Crystal, Symmetry, Theory, Result
Mo2TaS6, C2/m, rVV10, unit cell volume (18 atoms) 349.4 Å³
B2 AlRu, "Pm-3m, No. 221", r2SCAN, conventional cell volume (2 atoms) 26.52 Å³